Cu₂MoO₄ (P2/c, monoclinic), temperature: 300 / derived from AMSET without the carriers' screening of phonons (r2SCAN's bands fitted to HSE06's, with spin-orbit coupling), and from the phonons' Boltzmann equation (r2SCAN+U) / peak figure of merit with electrons at 900 K for the lattice scaled from 300 K 0.55